Formula & Space group & Method & Result \\
\hline
Au₁₀LaZn₂ & #69 & r²SCAN & dNN(Au–Zn) 2.68 Å; first-neighbor distance r(Au–Au) 2.74 Å; dNN(La–Au) 3.20 Å \\
CrHfTe₄ & #10 & r2SCAN+rVV10 & dNN(Cr–Te) 2.74 Å; dNN(Hf–Te) 2.84 Å \\
BrCs₂I₃Pd & #38 & r2SCAN+rVV10 & dNN(Pd–Br) 2.50 Å; dNN(Pd–I) 2.61 Å; dNN(Cs–Br) 3.63 Å \\
AsPo₃Si & #148 & r2SCAN+rVV10 & first-neighbor distance r(Si–Si) 2.29 Å; dNN(Si–Po) 2.63 Å; dNN(As–Po) 2.99 Å \\
K₂La₂S₆Sn & #12 & r2SCAN+rVV10 & dNN(Sn–S) 2.57 Å; dNN(La–S) 2.87 Å; dNN(K–S) 3.18 Å \\
La₅Te₆Y & #12 & r2SCAN+rVV10 & dNN(Y–Te) 3.10 Å; dNN(La–Te) 3.21 Å \\
Ge₄NiY₂ & #38 & r²SCAN & dNN(Ni–Ge) 2.31 Å; first-neighbor distance r(Ge–Ge) 2.53 Å; dNN(Y–Ge) 3.00 Å \\
NiIrAs6 & C2/m & r²SCAN & dNN(Ni–As) 2.39 Å; dNN(Ir–As) 2.45 Å \\
Fe₂Pd₅ & #15 & r²SCAN & dNN(Fe–Pd) 2.59 Å \\
Ba₂Mn₃O₈ & #12 & r2SCAN+U & dNN(Mn–O) 1.88 Å; dNN(Ba–O) 2.50 Å \\
SrAl8 & I4/mmm & r²SCAN & first-neighbor distance r(Al–Al) 2.66 Å; dNN(Sr–Al) 3.15 Å \\
Ti5Fe6Al & Immm & r²SCAN & dNN(Ti–Fe) 2.48 Å; dNN(Fe–Al) 2.54 Å \\
GeRhSm & #62 & r²SCAN & dNN(Rh–Ge) 2.54 Å; dNN(Sm–Rh) 3.00 Å \\
KNa2BiI6 & C2 & r2SCAN+rVV10 & dNN(Bi–I) 3.09 Å; dNN(Na–I) 3.12 Å; dNN(K–I) 3.41 Å \\
Cu3NbTe2Se2 & Cmm2 & r2SCAN+rVV10 & dNN(Cu–Se) 2.44 Å; dNN(Nb–Se) 2.45 Å; dNN(Cu–Te) 2.57 Å \\
YMg2Rh & Cmcm & r²SCAN & dNN(Mg–Rh) 2.73 Å; dNN(Y–Rh) 2.88 Å \\
AsC₄Zr₆ & #63 & r²SCAN & dNN(Zr–C) 2.24 Å; dNN(Zr–As) 2.68 Å \\
CoGaY & #12 & r²SCAN & first-neighbor distance r(Co–Co) 2.34 Å; dNN(Co–Ga) 2.44 Å; dNN(Y–Co) 2.63 Å \\
HO₂Tl₃ & #12 & r2SCAN+rVV10 & dNN(O–H) 0.97 Å; dNN(Tl–O) 2.32 Å \\
Pd₅Zn & #12 & r²SCAN & dNN(Pd–Zn) 2.68 Å; first-neighbor distance r(Pd–Pd) 2.70 Å \\
KPb₂Rb₃Zn₂ & #6 & r²SCAN & dNN(Zn–Pb) 2.65 Å; dNN(K–Zn) 3.81 Å; dNN(Rb–K) 3.82 Å; dNN(Rb–Zn) 3.82 Å; dNN(Rb–Pb) 3.83 Å \\
C₁₄H₁₀O₄N₂ & #2 & r2SCAN+rVV10 & dNN(H–O) 1.02 Å; dNN(C–H) 1.08 Å; dNN(C–O) 1.24 Å; first-neighbor distance r(N–N) 1.26 Å; first-neighbor distance r(C–C) 1.38 Å \\
TlAgLaCl5 & C2/c & r2SCAN+rVV10 & dNN(Ag–Cl) 2.56 Å; dNN(La–Cl) 2.75 Å; dNN(Tl–Cl) 3.09 Å \\
ScZn2In & Cmcm & r²SCAN & first-neighbor distance r(Zn–Zn) 2.80 Å; dNN(Sc–Zn) 2.85 Å; dNN(Zn–In) 2.90 Å \\